DFT results

| crystal | symmetry | case | method | remark | tensile surface stress averaged over directions [N/m] |
|---|---|---|---|---|---|
| triclinic CoMg2Y | No. 2 | (100) surface plane, top layer Mg, then Y | DFT (r2SCAN) | - | 0.5 |
| Ta5Sb4 | I4/m | (100) surface, ending in Sb over Ta | DFT (r2SCAN) | - | 0.8 |
| orthorhombic Ru2Si3 | - | (010) surface plane, top layer Ru, then 2 Si and Ru | DFT (r2SCAN) | - | -0.9 |
| rhombohedral Cr2Se3 | - | (11-26) surface plane, top layer 3 Se, then Cr | DFT (r2SCAN) | - | 0.9 |
| orthorhombic BiSn3As4 | No. 65 | (201) surface plane, top layer BiSn3As4, then BiSn3As4 | r2SCAN+rVV10 | - | 1.2 |
| monoclinic CuAgGeSe3 | No. 9 | (010) surface plane, top layer 2 Se, then CuGe | DFT (r2SCAN) | - | 1.0 |
| tetragonal ordered InAs0.5P0.5 | No. 115 | (112) surface plane, top layer In2AsP, then In2AsP | r2SCAN+rVV10 | - | 0.5 |
| La5B2N6 | C2/m | (311) surface, ending in LaB over N | DFT (r2SCAN) | - | 1.1 |
| rhombohedral TmTlTe2 | No. 166 | (0001) surface plane, top layer half a plane of Tl, then Te | r2SCAN+rVV10 | 4f levels left out | 0.3 |
| tetragonal PbTe3 | No. 129 | (110) surface plane, top layer PbTe3, then PbTe3 | r2SCAN+rVV10 | - | -0.4 |
| K2NaInSb2 | Cmce | (110) surface, ending in K over Sb and Na | r2SCAN+rVV10 | - | 0.1 |
| orthorhombic GaMg4Sr | No. 63 | (010) surface plane, top layer half a plane of Mg, then Mg | DFT (r2SCAN) | - | -0.1 |